First-principles data

r2SCAN+rVV10 predicts that a film of cubic LuRh2(110) on cubic In2O3(110) has a shortest interatomic distance across the interface of 2.07 Å.

DFT-r2SCAN predicts that monoclinic Cu6 Pt1 Zn2 [C2/m] has a C46 of 2.3 GPa.

DFT-r2SCAN gives LaMgNiZn2 [Imm2] a perceptual lightness L* of 83, a CIELAB a* (+ red, − green) of -2, a colour coordinate b* of 0.00 and a CIELAB chroma of 2.

MACE-MPA-0 (machine-learned potential) predicts that RuIn2 [Fddd] has a lowest zone-centre optic mode frequency (negative when imaginary) of 46.36 cm^-1.

r2SCAN+rVV10 gives trigonal Sc1 Te2 V1 [P-3m1] a maximum atomic magnetic moment μ_max of 2.47 μ_B, a μ_0M_s of 0.30 T, an abs(P(EF)) of 32 % and a ferromagnetic stabilization energy relative to the lowest competing magnetic order of 19 meV per magnetic atom.

r2SCAN+rVV10 predicts that monoclinic C13H14N2O2S [P21] has an E_hull of 246 meV atom⁻¹, a cohesive energy per atom of 4.83 eV per atom and a ρ of 1.45 g/cm3.

DFT-HSE06 gives Ag3BiSe4 [P-43m] a lowest zone-centre optic mode frequency (negative when imaginary) of 23.00 cm^-1.

r2SCAN+rVV10 gives monoclinic Hg1 Rb2 S1 Te1 [P21/m] a bulk-to-shear modulus ratio of 2.46, a compressional wave velocity of 2.29 km s⁻¹, a transverse acoustic velocity of 1.18 km s⁻¹, a mean sound velocity vm of 1.32 km s⁻¹, a Debye temperature of 117 K and a minimum lattice thermal conductivity κ_min of 0.23 W m⁻¹ K⁻¹.

DFT-r2SCAN gives orthorhombic Au3 Pt1 Sc4 [Pmmm] an average Bader volume of Sc of 10.7 Å3, an average Bader volume of Pt of 27.4 Å3 and an average Bader volume of Au of 27.1 Å3.

DFT-r2SCAN gives tetragonal Al2 Ni1 Rh1 [P4/mmm] an absorption cross section per particle volume (C_abs/V) for a small sphere immersed in water, 400 to 700 nm of 22 μm²/μm³ and an absorption cross section per particle volume (C_abs/V) for a small sphere immersed in water, 700 to 1350 nm of 6.6 μm²/μm³.

r2SCAN+U gives Cu2CoB2O6 [P21/c] a Curie–Weiss θ of 0.53 K.

DFT-r2SCAN gives tetragonal B1 Ir2 Sc6 [P4/mmm] a magnetic moment per atom of 0.03 Bohr magnetons per atom.

rSCAN gives GaIn3As3Sb [Cm] (remark: doubtful: it includes the strain energy of another functional's geometry) a ΔEf of -0.35 eV per atom.

r2SCAN+rVV10 gives Pd(SO4)2 [C2/m] (at 300 K) a constant-volume volumetric heat capacity ρc_v of 2.06 MJ/(m³ K).

DFT-r2SCAN gives tetragonal Co1 Nb1 Ti4 [P4/mmm] (shear strain of +2.25% between the [001] and [100] directions) a lowest zone-centre optic mode frequency (negative when imaginary) of 91.31 cm^-1.

As measured, SnSe (Pnma) has a density of 6.179 g/cm³ (273 K) and a cohesive energy of 619 kJ/mol (heats of formation). r2SCAN+rVV10 predicts that rock salt tin selenide [Fm-3m] has a ρ of 6.13 g/cm3, a cohesive energy per atom of 3.52 eV per atom and a density of states at the Fermi energy of 0.013 per eV per atom.